First-principles data

| Compound | Space group | Method | Remark | Total spin moment [μB/formula unit] |
|---|---|---|---|---|
| B11 Ba4 F1 O20 | Cmc2<sub>1</sub>, No. 36 | r2SCAN | - | 0.00 |
| NaFe(SO<sub>4</sub>)F·2H<sub>2</sub>O | P2<sub>1</sub>/m, No. 11 | r2SCAN+U | - | 0.00 |
| Ca3 Ce1 Pd4 | P4/mmm, No. 123 | r2SCAN | another spin order may be lower | 0.92 |
| Co1 Ir2 La1 Si2 | Cmmm, No. 65 | PBE | - | 0.00 |
| ferric niobate | Cmmm, No. 65 | PBEsol | not the ground state | 4.85 |
| In1 Mn2 Sn1 | P4/mmm, No. 123 | WC | not the ground state | 5.76 |
| Fe4 Ga11 Mn9 | Cmmm, No. 65 | r2SCAN | the magnetic order is undecided | 3.69 |
| CaAlCH | P3m1, No. 156 | HSE06 | - | 0.00 |
| trinickel phosphide | Pnma, No. 62 | PBEsol | - | 0.00 |
| Li2 N2 Si1 | Pna2<sub>1</sub>, No. 33 | r2SCAN | - | 0.00 |
| Au4 Co1 Zn5 | P4/mmm, No. 123 | r2SCAN | - | 0.00 |
| Ge1 Mn4 Ru1 | Cmmm, No. 65 | HSE06 | other calculations of this phase find no net moment | 17.50 |
| ZrCoNiSi2 | I-4m2 | r2SCAN+SOC | other calculations of this phase find no net moment | 1.28 |
| Ag5 Hg1 Ti1 | P2<sub>1</sub>/m, No. 11 | r2SCAN | - | 0.00 |
| HfFeP | P-62m | r2SCAN | - | 0.00 |
| Ag1 Ni1 O8 Y4 | Cmmm, No. 65 | PBE+U | another spin order may be lower | 1.02 |
| YFeNi4 | P-6m2 | PBEsol | - | 3.81 |
| Ga1 Ir1 Y2 | P2<sub>1</sub>/m, No. 11 | r2SCAN | - | 0.00 |
| SrPdGaAl | R3m | r2SCAN | - | 0.66 |
| Ce1 H6 Ir1 Na1 | F-43m, No. 216 | r2SCAN | - | 0.00 |
| YbCdPb | P-62m | r2SCAN | - | 0.00 |
| K2 N2 O5 | Cm, No. 8 | r2SCAN+rVV10 | - | 0.00 |
| Cs2 F4 Ni1 | I4/mmm, No. 139 | PBEsol | - | 0.00 |
| Al3 Ga1 O6 | Pc, No. 7 | r2SCAN | - | 0.00 |